Calculated properties

- BaNiO3 (10-10)/La4Ti3O12 (0001) interface: r2SCAN+rVV10 with HSE06 band edges band offset VBM(BaNiO3) − VBM(La4Ti3O12) -0.260 eV, band offset CBM(BaNiO3) − CBM(La4Ti3O12) -1.56 eV
- C7H3F3O2 (P21/c, no. 14): r2SCAN+rVV10 carbon 2p occupation number per atom 2.5, normalized first moment of the occupied C 2p projected density of states about the VBM -5.04 eV, hydrogen 1s occupation number per atom 0.6, normalized first moment of the occupied H 1s projected density of states about the VBM -6.04 eV, oxygen 2p occupation number per atom 4.7, normalized first moment of the occupied O 2p projected density of states about the VBM -3.90 eV
- PbB2O3F2 (P31m): GW (G0W0 from r2SCAN) quasiparticle weight at the conduction band minimum 0.86
- CsN3 (R-3m): PET-OMat-S (machine-learned potential) min. optical phonon freq. at Γ (imag. as negative) 85.89 1/cm
- BaCuO2 (Cmcm): r²SCAN (remark: without LO-TO splitting) highest-frequency Γ mode without LO–TO splitting 576 1/cm
- NaLiHfO3 (C2/c, no. 15): r²SCAN electric field gradient Vzz at Na -0.80 ×10²¹ V/m², η of the EFG at Na 0.81, modulus of the sodium nuclear quadrupole coupling e²Qq/h 2.01 MHz, highest Na NQR frequency 1.11 MHz, electric field gradient Vzz at Li 0.29 ×10²¹ V/m², η of the EFG at Li 0.07
- Cs3Mo4O4(PO4)3 (P1, no. 1): r2SCAN+U phonon cut-off frequency ν_max 1096 1/cm, highest Γ-point LO phonon wavenumber 1078 1/cm, mean phonon frequency 412 1/cm, first-moment Debye temperature 791 K, largest frequency gap in the phonon band structure 252 1/cm, zero-point energy 76.7 meV/atom
- TaPdAu4 (C2/m, no. 12): r²SCAN real part of the relative permittivity at 633 nm 3.1, imaginary dielectric function ε2(633 nm) 20
- Sc5HfIr6 (Immm): r²SCAN ħω_p (intraband, unscreened) 5.15 eV, smallest eigenvalue of the unscreened plasma frequency tensor 3.13 eV, lowest plasmon energy 13.05 eV, plasmonic quality factor −ε1/ε2 at 633 nm 0.47, total solar absorptance of an opaque surface 41 %, visible light transmittance of a 10 nm film 41 %
- HgCd2SeS2 (Cmc21, no. 36), nitrogen substitutional on sulfur (N_S), at the defect's most favorable μ limit: r2SCAN+rVV10 with HSE06 band edges E_f(q = +3, EF = E_VBM) 3.85 eV, E_f(q = +2, EF = E_VBM) 3.89 eV, E_f(q = -1, EF = E_VBM) 4.56 eV
- LaPd5Ga7 (Imm2, no. 44): r²SCAN Im ε_inter at ħω = 0.5 eV 98, Im ε_inter at ħω = 0.75 eV 76, Im ε_inter at ħω = 1 eV 46, Im ε_inter at ħω = 1.25 eV 33, Im ε_inter at ħω = 1.5 eV 26, Im ε_inter at ħω = 2 eV 18
- InSn4Te5 (Immm, no. 71): r2SCAN+rVV10 DOS(EF) (with SOC) 0.26 per eV per atom